First-principles data

rhombohedral PuPb2RbO6 (space group R3, #146) by r2SCAN+U -> volume per atom 18.4 Å^3/atom